Q: What does DFT-PBEsol give for Mn_Fe in Ba3NbFe2O9 (barium niobium iron oxide) (P-3m1) (1 in 4)?
A: The density of states within about 0.4 eV of the Fermi level is 0.146 states/eV per atom, the spin polarisation near the Fermi level is -52.81 %, the net spin moment of the cell is 15 μB and the largest spin moment on one atom is 3.676 μB.

Q: What does r2SCAN+D3(BJ)-ATM give for TaW2SiMo2 (I4/mmm)?
A: The density of states within about 0.4 eV of the Fermi level is 0.653 states/eV per atom.